Computed values

compound & symmetry & functional & result \\
\hline
FeNiSb & P-62m & PBEsol & unit cell volume (18 atoms) 298.8 Å³ \\
MoRu$_7$ & #187 & r2SCAN & cell volume V 109.8 Å³; number of atoms in the cell 8; volume per atom 13.73 Å³ \\
Ti3Mn2Pt & P4/mmm & r2SCAN & cell volume 82.98 Å³; number of formula units Z 1 \\
Hf4Ru3Co & Pmmm & PBEsol & unit cell volume (8 atoms) 128.9 Å³ \\
ThK$_{2}$Br$_{6}$ & P-31m, trigonal & HSE06+D3(BJ) & unit cell volume 339.3 Å³; number of atoms in the cell 9 \\
Ag$_2$GaInTe$_4$ & #82 & LDA & volume of the conventional unit cell (16 atoms) 482.1 Å³ \\
GeAsTe3 & R-3 & r2SCAN+rVV10 & volume of the conventional unit cell (hexagonal axes) 903.6 Å³; number of atoms in the cell 30; volume per atom 30.12 Å³ \\
In$_4$BiTe$_3$ & #139 & PET-MAD-S 1.6 (machine-learned potential) & cell volume (Z = 2) 483.5 Å³ \\
SrCaSb & #139 & PBEsol & volume of the unit cell 401.3 Å³; number of atoms in the cell 12; volume per atom 33.44 Å³ \\
Pb4SnSe5 & I4/mmm & GFN1-xTB (tight binding) & unit cell volume 504.4 Å³; number of atoms in the cell 20 \\
TeSO$_4$ & #46 & r2SCAN & unit-cell volume (Z = 4) 361.3 Å³; volume per atom 15.05 Å³ \\
zirconium silicate & #216 & MACE-MPA-0 (machine-learned potential) & volume of the unit cell 579.1 Å³; number of atoms in the cell 24 \\
Sn$_3$GeSi & #160 & GFN1-xTB (tight binding) & volume of the unit cell (hexagonal axes) 871.9 Å³; number of atoms in the cell 30; volume per atom 29.06 Å³ \\
Mg$_2$ZrSiO$_6$ & #146 & PBE+U & volume of the conventional unit cell (hexagonal axes) 307.0 Å³; number of atoms in the cell 30 \\
Ca2ReO4(AsO4) & C2 & r2SCAN & unit cell volume (Z = 2) 298.1 Å³; volume per atom 12.42 Å³ \\
Sr2MgPd4Bi3 & P-4m2 & r2SCAN+rVV10 & unit cell volume (10 atoms) 241.2 Å³; volume per atom 24.12 Å³ \\
eta2-AlCu & - & PBEsol & cell volume V 274.3 Å³; number of atoms in the cell 20; volume per atom 13.72 Å³ \\
C15 ZrMo2 & Fd-3m & r2SCAN+D4 & volume of the unit cell (24 atoms) 436.1 Å³ \\
PSOF7 & P1 & r2SCAN+D4 & conventional cell volume 145.1 Å³; number of atoms in the cell 10; volume per atom 14.51 Å³ \\
Pb$_3$ZrTi$_2$O$_9$ & #99 & PBE & volume of the conventional unit cell (15 atoms) 214.9 Å³ \\
Ag2HgSnTeS3 & P1 & HSEsol & unit cell volume 207.0 Å³; number of atoms in the cell 8; volume per atom 25.88 Å³ \\
NbRu3O8 & Cmmm & SevenNet-l3i5 (machine-learned potential) & unit-cell volume 268.5 Å³; number of formula units Z 2; volume per atom 11.19 Å³ \\
TiNbMo$_4$ & #164 & HISS & unit cell volume 94.34 Å³; number of atoms in the cell 6; volume per atom 15.72 Å³ \\
Ca2GeSiN4 & I-4 & r2SCAN+D3(BJ) & unit cell volume (16 atoms) 197.7 Å³ \\
RhSc$_{6}$NaI$_{12}$ & R-3, rhombohedral & r2SCAN+rVV10 & cell volume V (hexagonal axes, Z = 3) 1984 Å³ \\
GaAl2BP4 & P3m1 & PBEsol & conventional cell volume 144.9 Å³; number of atoms in the cell 8; volume per atom 18.11 Å³ \\
Pb$_2$HfTiO$_6$ & #25 & SevenNet-0 (machine-learned potential) & volume of the conventional unit cell 139.7 Å³; number of formula units Z 1 \\
antimony & #123 & MACE-MPA-0 (machine-learned potential) & unit cell volume 29.97 Å³; number of atoms in the cell 1 \\
NiAs-type NbS & P63/mmc & PBEsol & unit cell volume 60.44 Å³; number of atoms in the cell 4 \\
FeGe3 & P-1 & MACE-MPA-0 (machine-learned potential) & cell volume V 126.5 Å³; number of atoms in the cell 8; volume per atom 15.81 Å³ \\
titanium monoselenide & #187 & r2SCAN+rVV10 & unit-cell volume 34.01 Å³; number of formula units Z 1 \\
VPdCoNi & Pmmm & MACE-MPA-0 (machine-learned potential) & unit cell volume 49.72 Å³; number of atoms in the cell 4 \\